Simulation summary

* GaAl4Sb5 in I-4m2: r²SCAN frequency of the lowest Γ-point optical mode (negative values denote imaginary frequencies) 51.35 cm⁻¹, average linear CTE at room temperature 4.411 ppm/°C, Grüneisen coefficient at a temperature of 300 K 0.566, constant-pressure heat capacity (Cp) at room temperature 229.5 J/(mol K), absolute entropy at 298.15 K 340.1 J/(mol K)
* OsNb2B2 in P4/mnc, #128: r²SCAN E above hull 24 meV per atom, cohesive energy (E_coh) 7.34 eV/atom, density of states at the Fermi level 0.45 per eV per atom, bare electronic specific heat coefficient γ 5.35 mJ/(mol K²), density ρ 11.06 g/cm^3, formation energy with SOC -0.669 eV/atom